PBEsol, with HSE06's band energies gives YAgS2 (P3m1, no. 156) (carriers: holes) a hole mobility along the highest-mobility axis (full matrix elements) of 22 cm² V⁻¹ s⁻¹, an in-plane hole mobility (ab plane of a tetragonal, trigonal or hexagonal crystal) of 8 cm² V⁻¹ s⁻¹, a c-axis hole mobility (tetragonal, trigonal or hexagonal crystal) of 22 cm² V⁻¹ s⁻¹, a p-type weighted mobility μp(md*/m0)^(3/2) of 110 cm² V⁻¹ s⁻¹, a hole momentum relaxation time of 8 fs and a thermopower magnitude at a hole density of 10¹⁸ cm⁻³ from the same model of 610 μV K⁻¹.